Simulation summary

r2SCAN predicts that CaCuMnSe3 (P21/m) has a mean Bader charge (Ca) of 1.50 e, a mean Bader charge (Cu) of 0.32 e, a mean Bader charge (Mn) of 1.22 e and a mean Bader charge (Se) of -1.01 e.
r2SCAN predicts that PdAu3Zn4 (Pmma) has an interband ε2 (0.5 eV) of 78, an interband ε2 (0.75 eV) of 24, an interband ε2 (1 eV) of 9.5, an interband ε2 (1.25 eV) of 5.3, an interband ε2 (1.5 eV) of 3.9 and an interband ε2 (2 eV) of 2.6.
r2SCAN gives Zr2Al4C5 (R-3m) (at 300 K) a median free path (heat carriers) of 35 nm, a median speed (heat carriers) of 3.9 km/s and a median lifetime (heat carriers) of 9.7 ps.
r²SCAN+rVV10 with HSE06 band edges gives a native Te interstitial (Te_{i}) in orthorhombic Sc2Te3 (Fddd) (in the growth that favours it most) (remark: further charges may be stable) a formation energy with Fermi level at valence band top (charge 0) of 1.89 eV and a formation energy with Fermi level at valence band top (charge -2) of 3.88 eV.